{"compound": "MnNi8Zn3N3", "space_group": "Pmma", "method": "DFT (r2SCAN)", "cell volume (Z = 2) [Å³]": 315.9}
{"compound": "Na2HgIn3", "space_group": "P3m1", "method": "DFT (r2SCAN)", "unit-cell volume (6 atoms) [Å³]": 154.1}
{"compound": "palladium diselenide", "space_group": "Pbca", "method": "rev-vdW-DF2", "unit cell volume [Å³]": 241.4, "number of atoms in the cell": 12}
{"compound": "TiMoRu2Si2", "space_group": "Pmc21", "method": "DFT-PBE", "unit cell volume (12 atoms) [Å³]": 172.2}